## K2NiCl2F2 (C2/m)
r2SCAN+U shifted to the HSE06 gap results
n_∞: 1.60
electronic dielectric constant: 2.56
refractive index n (λ = 589 nm): 1.62
Δn(λ → ∞): 0.077
birefringence Δn at 589 nm: 0.086
Abbe number (ν_d): 47

## Sn₆Rh₆Ca (Immm, #71)
r2SCAN results
ε_1 at 633 nm: 1.3
optical dielectric constant (imaginary part, 633 nm): 17

## RuNiAgF₆ (P3̄1c, #163)
r2SCAN+U results
max. phonon frequency: 542 cm⁻¹
maximum ω_LO(Γ): 542 cm⁻¹
centroid of the phonon DOS: 258 cm⁻¹
Debye characteristic temperature from the first moment of the phonon spectrum: 496 K
max. phononic bandgap width: 27 cm⁻¹
vibrational energy at 0 K: 48.1 meV per atom

## In₂Sc₃Te₆ (C2/m, #12)
r2SCAN+rVV10 results
compression modulus: 36 GPa

## Sn₂Ca₃O₇ (Cmmm, #65)
MACE-MPA-0 (machine-learned potential) results
minimum optical phonon frequency ω_min at the Γ point (imaginary modes negative): -155.2 cm⁻¹

## SnZrSe₄ (Cmc2₁, #36)
r2SCAN+rVV10 results
electron effective mass: 0.61 m0

## Pt₂Ba₆NBr₃ (C2/m, #12)
r2SCAN+rVV10 results
reflectivity for light of wavelength 450 nm: 22 %
reflectivity for light of wavelength 550 nm: 21 %
reflectivity for light of wavelength 633 nm: 17 %
reflectivity for light of wavelength 650 nm: 16 %

## film of Fe₃Si(111) on MoSe₂(0001)
r2SCAN+rVV10 with HSE06 band edges results
remark: this method failed a lab check: a barrier's change between two metals on one substrate
n-type Schottky barrier height: 0.40 eV
p-type Schottky barrier height: 1.00 eV